With r²SCAN+rVV10, we obtain for NbAs₂ (C2/m) a total spin moment of 0.00 μB per formula unit.

With DFT (r2SCAN), we obtain for Sc7Ta2N7 (P4/nmm) a total spin moment of 0.00 μB per formula unit.

Calculations on monoclinic double perovskite Sr₂MnTeO₆ with r²SCAN+U yield a total spin moment of 0.00 μB per formula unit.

With hybrid DFT (HSE06), we obtain for MnGa12 (Im-3) (remark: another spin order may be lower) a total spin moment of 3.56 μB per formula unit.